First-principles data

Crystal	Space group	Functional	Magnetic moment per formula unit [μB]
monoclinic MoRu5H2	Cm, No. 8	PBE	0.00